{"formula": "PtCs2Br4", "sg": "P4/mmm", "xc": "r²SCAN+rVV10", "distance to the convex hull [meV/atom]": 68, "cohesive energy Ec [eV atom⁻¹]": 3.26, "volumetric mass density [g/cm3]": 4.59, "heat of formation with spin-orbit effects included [eV atom⁻¹]": -1.301}
{"formula": "C8H18BrNO2SZn", "sg": "P-1", "xc": "r²SCAN+rVV10", "distance to the convex hull [meV/atom]": 166, "cohesive energy Ec [eV atom⁻¹]": 4.07, "volumetric mass density [g/cm3]": 1.68}
{"formula": "BaPr2In2O7", "sg": "P42/mnm", "xc": "r2SCAN meta-GGA", "remark": "4f levels left out", "distance to the convex hull [meV/atom]": 0.0, "volumetric mass density [g/cm3]": 6.96}
{"formula": "PuCeO5", "sg": "C2/c", "xc": "r²SCAN+U", "distance to the convex hull [meV/atom]": 183, "volumetric mass density [g/cm3]": 6.88}